{"compound": "defect chalcopyrite CdAl2Te4", "space_group": "I-4", "method": "PBE", "cell volume V [Å³]": 472.4, "number of formula units Z": 2, "volume per atom [Å³]": 33.74}
{"compound": "Fe3O2(PO4)(OH)", "space_group": "P1", "method": "r²SCAN+U+rVV10", "cell volume V (Z = 1) [Å³]": 128.2}
{"compound": "RbTl2NbSe4", "space_group": "I-42m", "method": "TPSS", "unit cell volume (16 atoms) [Å³]": 535.7}
{"compound": "CsRbK2Au2Sb2", "space_group": "Pm", "method": "PBEsol", "volume of the unit cell [Å³]": 286.5, "number of formula units Z": 1}
{"compound": "Pb2SnS2Se", "space_group": "P3m1", "method": "LDA", "unit cell volume (6 atoms) [Å³]": 150.1}
{"compound": "LaMo2SiGeC", "space_group": "P4mm", "method": "r2SCAN", "cell volume V (6 atoms) [Å³]": 100.1}
{"compound": "La3Mg2In3", "space_group": "Immm", "method": "r2SCAN", "conventional cell volume (16 atoms) [Å³]": 449.8}
{"compound": "TaTi7Si8", "space_group": "Pmmm", "method": "vdW-DF2", "volume of the conventional unit cell [Å³]": 253.9, "number of atoms in the cell": 16}
{"compound": "Rb6HgS4", "space_group": "P6_3mc", "method": "r²SCAN+rVV10", "volume of the conventional unit cell [Å³]": 729.7, "number of formula units Z": 2, "volume per atom [Å³]": 33.17}
{"compound": "TlSbF4", "space_group": "Cmc2_1", "method": "r²SCAN+rVV10", "unit cell volume [Å³]": 474.7, "number of formula units Z": 4}
{"compound": "Sc3BiSbTe", "space_group": "C2/c", "method": "r2SCAN", "volume of the unit cell [Å³]": 624.6, "number of atoms in the cell": 24}
{"compound": "Y6MoO12", "space_group": "R-3", "method": "r²SCAN+rVV10", "volume of the conventional unit cell (hexagonal axes) [Å³]": 762.1, "number of atoms in the cell": 57, "volume per atom [Å³]": 13.37}